DFT-PBEsol gives VMoTaO6 (P42nm) (remark: not the ground state) a formation energy of -2.4 eV per atom. DFT-r2SCAN gives LiMgAlH6 (P321) (at 600 K) a cubic forces at classical thermal displacements percent of harmonic of 28, a four phonon percent of heat carrying phonons scattering of 10 and a tunnelling percent of conductivity of 16.